Calculated properties

r²SCAN+rVV10 run on Sb2Te2S (R-3m, no. 166) finished: density = 5.88 g/cm³, energy above competing phases = 2 meV/atom, cohesive energy = 2.92 eV/atom
r²SCAN+rVV10 run on rhombohedral barium carbodiimide finished: density = 3.77 g/cm³, energy above competing phases = 76 meV/atom, cohesive energy = 5.79 eV/atom [experiment: BaCN2 (orthorhombic, Pn21a or Pnma): density 3.11 g/cm³ (single crystal, X-ray density, X-ray diffraction)]
r2SCAN meta-GGA run on Al4Ni3Ru (P4/mmm, no. 123) finished: density = 6.587 g/cm³, mean distance to the nearest neighbour = 2.497 Å, lattice constant a = 4.109 Å, lattice constant c = 5.751 Å, mean distance from the Ni site to its 8 nearest neighbours = 2.501 Å
r2SCAN meta-GGA run on melt-quenched amorphous Mo52Zr48 (remark: a learned potential made the glass) finished: density = 8.048 g/cm³, mean coordination = 12.683, mean bond length = 3.048 Å, formation energy = 0.163 eV/atom
r2SCAN meta-GGA run on Zn4Hg3S5Se2 (R3m, no. 160) finished: density = 6.077 g/cm³, mean distance to the nearest neighbour = 2.413 Å, lattice constant a = 3.987 Å, lattice constant c = 70.36 Å, mean distance from the Hg site to its 4 nearest neighbours = 2.585 Å
r²SCAN+rVV10 run on Hf3Te5 (P-1, no. 2) finished: density = 8.51 g/cm³, energy above competing phases = 0 meV/atom, cohesive energy = 5.02 eV/atom, states at Fermi level = 0.44 per eV per atom
r²SCAN+rVV10 run on TiPt3Sb5 (P21) finished: density = 10.14 g/cm³, energy above competing phases = 113 meV/atom, cohesive energy = 4.67 eV/atom, states at Fermi level = 0.24 per eV per atom
r²SCAN+rVV10 run on MgGa2Te2Se2 (C2) finished: density = 4.80 g/cm³, cohesive energy = 3.35 eV/atom
r2SCAN meta-GGA run on Rb5Mn2O8(O2)2 (C2/m) finished: density = 3.49 g/cm³, energy above competing phases = 27 meV/atom, cohesive energy = 3.80 eV/atom, states at Fermi level = 0.45 per eV per atom
r2SCAN meta-GGA run on delafossite CuLaO2 finished: density = 5.38 g/cm³, energy above competing phases = 19 meV/atom, cohesive energy = 5.87 eV/atom
r2SCAN meta-GGA run on CsTi2P3O10F4 (P2/c, no. 13) finished: density = 2.92 g/cm³
r2SCAN meta-GGA run on magnesium metastannate (Cmcm, no. 63) finished: density = 5.865 g/cm³, mean distance to the nearest neighbour = 2.062 Å, lattice constant a = 2.997 Å, lattice constant b = 9.772 Å, lattice constant c = 7.386 Å, mean distance from the Sn site to its 6 nearest neighbours = 2.075 Å
r²SCAN+rVV10 run on glassy Se87In13 finished: density = 4.666 g/cm³, Young's modulus = 16.414 GPa, mean coordination = 2.522, mean bond length = 2.512 Å, formation energy = -0.100 eV/atom
DFT-LDA run on BiCu (R-3, no. 148) finished: density = 10.30 g/cm³, energy above competing phases = 90 meV/atom, states at Fermi level = 0.28 per eV per atom
r²SCAN+rVV10 run on glassy Ga2O3-doped SnO2 (20.5 mol% Ga2O3) (remark: a learned potential made the glass) finished: density = 6.14 g/cm³
r²SCAN+rVV10 run on glassy ZnO-Ga2O3-In2O3-Al2O3 (22.6 mol% Ga2O3, 17.3 mol% In2O3 and 10.5 mol% Al2O3, balance ZnO) (remark: a learned potential made the glass) finished: density = 5.36 g/cm³